Within r2SCAN, orthorhombic GaAl₃Sc₆N₁₀ in Amm2 is found to have a unit cell volume of 416.0 Å³, a number of formula units Z of 2 and a volume per atom of 10.40 Å³.
cubic GeSi₇ in P-43m was studied in r2SCAN, where its unit cell volume equals 163.5 Å³ and its number of formula units Z equals 1.
Within r2SCAN, tetragonal Rh₄Ti₆La in P4/nmm is found to have a unit cell volume of 374.4 Å³ and a number of formula units Z of 2.
Within r2SCAN, orthorhombic PbRb₂Te₂ in Ibam is found to have a unit cell volume (20 atoms) of 944.4 Å³.
rhombohedral La₂S₂Te in R3m was studied in optB88-vdW, where its unit cell volume (hexagonal axes) equals 483.8 Å³, its number of formula units Z equals 3 and its volume per atom equals 32.25 Å³.
Within SevenNet-l3i5 (machine-learned potential), orthorhombic Pt₂GeSi in Pmma is found to have a unit cell volume of 123.9 Å³ and a number of formula units Z of 2.
RbKBr2 in P4/mmm was studied in PBE, where its unit cell volume (4 atoms) equals 162.4 Å³.
Within PBE+D3(BJ), hexagonal InB₂As₃ in P-6m2 is found to have a unit cell volume (12 atoms) of 219.5 Å³ and a volume per atom of 18.30 Å³.
monoclinic CoAsTe in P2₁/c was studied in r2SCAN, where its unit cell volume equals 221.2 Å³ and its number of formula units Z equals 4.
GeBr3 in R-3 was studied in rev-vdW-DF2, where its unit cell volume (hexagonal axes) equals 833.4 Å³, its number of atoms in the cell equals 24 and its volume per atom equals 34.73 Å³.
rhombohedral ZnCaSi₂ in R-3m was studied in r2SCAN-L, where its unit cell volume (hexagonal axes, 12 atoms) equals 234.6 Å³.
KPbB5O9 in P21/c was studied in r2SCAN, where its unit cell volume equals 777.0 Å³ and its number of atoms in the cell equals 64.